DFT results

* In3AlAs2Bi2 in No. 156, constrained to the In3AlAs2Sb2 lattice: PET-OMat-S (machine-learned potential) (remark: without LO-TO splitting) ω_max(Γ) 327 1/cm
* MgZn2N2 in P-3m1: r2SCAN closest Zn–N contact distance 2.02 Å, closest Mg–N contact distance 2.33 Å
* TlCoFe2Cl8 in No. 2: r2SCAN Curie temperature 109 K, magnetic transition temperature from mean-field theory (MFT) 188 K, paramagnetic Curie temperature θp -129 K, spin-wave bandwidth 46 meV
* Sn0.25Cd0.75Se in No. 186, random substitutional alloy: HSE06 (remark: The cell didn't keep the structure that is given, since its atoms moved up to 1.1 Å from their sites, so its values are those of a distorted form) theoretical band gap with SOC 1.42 eV
* kesterite Ag2ZnGeS4 in No. 82, V_Ag defect, 2c position, (x, y, z) = (0, 0.5, 0.25), growth chemical potentials minimizing the defect's E_form: r2SCAN with HSE06 band edges charge-state +1 formation energy (EF at the VB maximum) 1.19 eV, charge-state 0 formation energy (EF at the VB maximum) 1.11 eV, charge-state -1 formation energy (EF at the VB maximum) 1.23 eV
* WMo3 in Fm-3m, (211) surface: r2SCAN WF 4.08 eV
* Ca2Zn3Ga in No. 8: r2SCAN position of the reflectivity dip 670 nm, minimum reflectance of the dip 61 %
* LiMnGaF6 in No. 163: HSE06 theoretical minimum direct energy gap 5.61 eV
* vertical MoSSe/MoSeTe heterostructure of monolayers: HSE06 with r2SCAN's spin-orbit shift theoretical band gap Eg of MoSeTe 1.59 eV, theoretical band gap Eg of MoSSe 1.94 eV
* RaLa2MnS5 in No. 140: r2SCAN+rVV10 theoretical minimum direct energy gap 1.83 eV, theoretical band gap with SOC 1.53 eV
* LiLa2FeO6 in No. 148: HSE06, on the structure from r2SCAN, of the electrons alone, at long wavelengths birefringence 0.015, refractive index n 2.365
* NiPd3O6 in No. 65: r2SCAN+U Ni 3d electron count per atom (filled states) 8.2, normalized first moment of the occupied Ni 3d projected density of states about the VBM -3.77 eV, Pd 4d electron count per atom (filled states) 8.1, normalized first moment of the occupied Pd 4d projected density of states about the VBM -3.84 eV, O 2p electron count per atom (filled states) 4.9, normalized first moment of the occupied O 2p projected density of states about the VBM -4.30 eV
* RbGdCl4 in No. 13: r2SCAN+rVV10 shifted to the HSE06 gap threshold energy for direct absorption of 1 per micrometer 6.27 eV, theoretical offset of the absorption onset above the band gap 0.17 eV, threshold energy for direct absorption of 10 per micrometer 7.62 eV, direct absorption coefficient at 589 nm 0.00 per μm, limiting efficiency of a 0.5-micrometre-thick solar cell based on the direct absorption spectrum 0.0 %
* BiIn2SbTe4 in No. 10: r2SCAN+rVV10 Te 5s projected DOS at the Fermi level (states/eV per Te atom) 0.007, Te 5p projected DOS at the Fermi level (states/eV per Te atom) 0.016
* cubic cadmium sulfide in No. 216, Ti_i defect: r2SCAN with HSE06 band edges (remark: further charges may be stable) zero-phonon energy for hole capture at a centre of charge +2 1.16 eV, relaxation energy E_rel (hole capture, initial charge +2) 0.65 eV, ⟨ħω⟩ (h⁺ capture, initial q = +2) 33 meV, S (Huang–Rhys, lower bound) for h⁺ capture at q = +2 19.6, free-to-bound emission peak (radiative hole capture, initial q = +2) 0.52 eV
* SrFe2O6 in No. 162: PBEsol volume 12.3 Å³ per atom
* Cr2SiO6 in No. 58: r2SCAN+U resistivity–mean free path product along the worst axis 279 ×10⁻¹⁶ Ω m², transport spin polarization 100 %
* Sc2ZrGa6 in No. 191: r2SCAN Sc 3d projected DOS at the Fermi level (states/eV per Sc atom) 0.54, Zr 4d projected DOS at the Fermi level (states/eV per Zr atom) 0.59, Ga 4s projected DOS at the Fermi level (states/eV per Ga atom) 0.032, Ga 4p projected DOS at the Fermi level (states/eV per Ga atom) 0.13
* orthorhombic As2O5(100)/half-Heusler ZrCoBi(100) stack: r2SCAN+rVV10 with HSE06 band edges valence band offset ΔEv (positive if lower in ZrCoBi) -3.34 eV, conduction band offset ΔEc (positive if lower in ZrCoBi) -0.842 eV
* Sc6Rh5 in No. 71: r2SCAN density of states at the Fermi level 0.48 per eV per atom
* C12H8Cu2N4S3 in No. 13: r2SCAN+rVV10 E_exfol 14.3 meV Å⁻², layer exfoliation energy (ΔE_exf) 36 meV atom⁻¹, single-layer ionisation potential 4.26 eV, monolayer EA 3.07 eV
* Cu2Cr3TiS8 in No. 166: PBEsol+DMFT at 600 K with a fixed double counting, paramagnetic energy gap from paramagnetic DMFT 0.0 eV, largest DMFT instantaneous local moment m_inst along the spin quantisation axis 3.27 μB, DMFT persistent local moment 3.02 μB
* β-GaS in P63/mmc, P on S's site: r2SCAN+rVV10 with HSE06 band edges (-/0) level relative to the valence band maximum 0.53 eV, (-/0) level's depth below the conduction band minimum 1.87 eV
* Ruddlesden–Popper NaSmTiO4 in No. 129: r2SCAN shifted to the HSE06 gap static refractive index n(0) 1.99, optical permittivity ε_opt 3.96, n at 589 nm 2.03, birefringence in the long-wavelength limit 0.066, birefringence value (Δn) at λ = 589 nm 0.065, Abbe's number 33